Calculated properties

[HSE06 hybrid DFT] Ag2BiTeO6 (R-3): highest O on-site moment magnitude within atom-centered spheres = 0.12 μ_B
[r2SCAN meta-GGA] Ni2PtSb6 (P-31m): ρλ figure of merit along the worst transport axis = 44.6 ×10⁻¹⁶ Ω m²
[DFT (PBEsol)] K₂HgSiTe₄ (I4̄2m), uniaxial [001] strain of +1.5% (remark: doubtful): harmonic average of the effective mass of holes over crystal directions = 0.692 m₀
[r2SCAN meta-GGA] Sc₂TiMn₃Si₃ (Amm2): theoretical VBM–CBM gap = 0.0 eV
[HSE06 hybrid DFT] MgB2C2 (Cmce), N on C's site, site 8e at 0.25 0.43 0.25 (remark: further charges may be stable): (1+/0) level's depth below the conduction band minimum = 0.05 eV
[r2SCAN meta-GGA] CaTiTeO₆ (P312): electron effective mass = 0.97 m₀
[r2SCAN with HSE06 band edges] Ga₄SiO₈ (C2/m), Ga vacancy (V_Ga), 4i site, fractional coordinates 0.46, 0, 0.28, growth regime where this defect forms most readily: formation energy at the VBM for charge state +3 = 2.30 eV, formation energy at the VBM for charge state +2 = 2.51 eV, formation energy at the VBM for charge state +1 = 3.43 eV, formation energy at the VBM for charge state -2 = 7.64 eV, formation energy at the VBM for charge state -3 = 10.53 eV
[SevenNet-l3i5 (machine-learned potential)] Ca₂PdN₂ (I4/mmm): volume per atom = 16 Å³ per atom
[r2SCAN+rVV10] orthorhombic copper germanate: electron effective mass for density of states calculations = 9.9 m₀, N_c at 300 K = 7.8e+20 cm⁻³, gap to the next-higher conduction band in the same spin channel = 0.00 eV, hole effective mass m_p* = 3.6 m₀, density of states effective mass of holes = 5.4 m₀, effective density of states for holes at T = 300 K = 3.1e+20 cm⁻³
[r2SCAN+rVV10] AgSbBr₄ (C2/c): energy per unit area required to peel a layer from the bulk = 14.5 meV Å⁻², layer exfoliation energy (ΔE_exf) = 56 meV/atom, monolayer IP = 6.49 eV
[r2SCAN + spin-orbit coupling] Ag₅BiF₈ (I4̄m2), hole carriers (remark: The holes are so heavy that they may hop rather than move in bands, which the calculation assumes): Seebeck coefficient (1e+18 cm⁻³ doping, 900 K) = 841 μV/K, Seebeck coefficient (1e+19 cm⁻³ doping, 900 K) = 644 μV/K, Seebeck coefficient (1e+20 cm⁻³ doping, 900 K) = 446 μV/K, Seebeck coefficient (1e+21 cm⁻³ doping, 900 K) = 245 μV/K
[r2SCAN meta-GGA] ScTiSn (P4/nmm): maximum spin moment within an atomic sphere = 0.81 μ_B
[r2SCAN meta-GGA] Hf₃NbCo₈ (R3m): theoretical VBM–CBM gap = 0.0 eV
[GAM] ScTiTaO6 (P42nm), (100) surface, 7.1 Å film: surface electron affinity = 5.1 eV
[r2SCAN meta-GGA] Ca₂AuZn₂P₃ (P6₃/mmc): shear modulus = 41.7 GPa, Young's modulus = 106 GPa, Poisson's ratio = 0.27, mass per unit volume = 5.22 g/cc, bulk modulus under hydrostatic loading = 74.2 GPa, Ranganathan–Ostoja-Starzewski anisotropy index = 0.18
[DFT (PBEsol)] La₂Ag₂SiZn (P3m1), at the lattice parameters of La₂Ag₂SiSn: density of states within about 0.2 eV of the Fermi energy = 1.022 states/eV per atom, direction-averaged Drude plasma frequency = 3.233 eV, ħω_p,ab = 2.931 eV, ħω_p,c = 3.765 eV, ρ_0λ averaged over transport directions = 16.58 10⁻¹⁶ Ω m², basal-plane resistivity scaling figure of merit (ρ_0λ) = 21.16 10⁻¹⁶ Ω m²
[HISS] Mn₂CoGe (F4̄3m), biaxial ε_∥ = -3%, (001) plane (remark: doubtful: the run may have ended in a false, metastable or unconverged electronic or spin state): lowest ω_opt(Γ) (< 0 if imaginary) = 102.1 cm^-1
[r2SCAN meta-GGA] Ca₂MgIr₂ (Immm): average interband contribution to Im(ε) in the 800–2500 nm range = 16
[r2SCAN+rVV10] amorphous 43.7SnO₂-41.4ZnO-14.9Ga₂O₃ (mol%) (remark: a learned potential made the glass): specific heat capacity in the harmonic approximation at 500 K = 0.506 kJ/(kg K), specific heat capacity in the harmonic approximation at 600 K = 0.522 kJ/(kg K)
[r2SCAN meta-GGA] Sc2PdSi2 (C2/m): d ln μ/d ln V of the magnetic moment μ = 0.73, bulk modulus under hydrostatic loading = 122 GPa
[r2SCAN meta-GGA] Sc₃CoSn (P6₃/mmc): theoretical energy gap including spin-orbit interaction = 0.00 eV
[r2SCAN+rVV10] BaTeSe₃ (P2₁/m): E_hull = 35 meV/atom, E_coh = 3.57 eV per atom, mass per unit volume = 5.29 g/cc, E_form (SOC) = -0.994 eV per atom
[r2SCAN meta-GGA] Li₂AmSiO₄ (I4̄2m): μ_Am = 6.22 μ_B
[r2SCAN meta-GGA] Ca₂PdZn₃Ga₄ (P4̄m2): shear modulus = 28.1 GPa, Young's modulus = 74.4 GPa, Poisson's ratio = 0.32, mass per unit volume = 5.84 g/cc, bulk modulus under hydrostatic loading = 68.4 GPa, Ranganathan–Ostoja-Starzewski anisotropy index = 0.26
[r2SCAN meta-GGA] perovskite-type YRh₃B: average Bader volume of Y = 13.3 Å^3, average Bader volume of Rh = 17.6 Å^3, average Bader volume of B = 6.6 Å^3
[r2SCAN meta-GGA] YbIn₂S₄ (Cccm): bulk modulus under hydrostatic loading = 40.3 GPa
[r2SCAN meta-GGA] V₄Cr₃Ga (P4/mmm): magnetization = 0.031 T, Fermi-level spin polarization = -19 %
[r2SCAN+rVV10] (100)-oriented rock-salt lead(II) telluride surface (Fm3̄m): valence band maximum below the vacuum level = 4.7 eV [measured: PbTe (Fm-3m): surface ionisation energy 5 eV (sum of gap and electron affinity)]
[HSE06 hybrid DFT] LaZrAs (P4/nmm): lowest ω_opt(Γ) (< 0 if imaginary) = 89.24 cm^-1
[r2SCAN + spin-orbit coupling] InSiTe₃ (C2/m), conduction electrons (remark: The undoped crystal's own electrons and holes change the coefficient by 10 μV/K or more up to 10¹⁸ per cm³ at 600 K and up to 10¹⁹ at 900 K, and the second set's often at heavier doping and lower temperature too. Those values hang on the gap, and on giving electrons and holes the same relaxation time. r2SCAN usually makes a gap too narrow. HSE06 gives these bands a gap of 0.91 eV): highest power factor normalised by the relaxation time at 300 K = 8.4 ×10¹⁰ W/(m K² s), highest power factor normalised by the relaxation time at 600 K = 24 ×10¹⁰ W/(m K² s), highest power factor normalised by the relaxation time at 900 K = 39 ×10¹⁰ W/(m K² s)
[r2SCAN meta-GGA] Ge₁₁Si₁₈As₃ (P1), neutral Ge vacancy (V_Ge), 1a position, fractional coordinates 0.9, 0.32, 0.31, germanium-rich environment (remark: ends as As on Ge's site beside a vacancy of As): defect formation energy (no ionic relaxation) = 2.56 eV
[r2SCAN meta-GGA] Sc5AlSb2 (I4/mcm): modulus of the antimony nuclear quadrupole coupling e²Qq/h = 148 MHz, highest-frequency Sb NQR line = 40.0 MHz